First-principles data

| crystal | symmetry | system | functional | surface energy [J m-2] |
|---|---|---|---|---|
| FrK2As | Fm-3m | (100) surface | PBEsol | 0.1 |